Computed values

Formula  Space group  Functional  Unit-cell volume [Å³]  Number of atoms in the cell
CoPt3  Pm-3m  r²SCAN  58.00  4